| Crystal | Symmetry | Case | Functional | Oxygen adsorption energy calculated with the r²SCAN functional [eV] |
|---|---|---|---|---|
| Cu4O3(1 1 2) | No. 141 | slab: large | r2SCAN | 1.49 |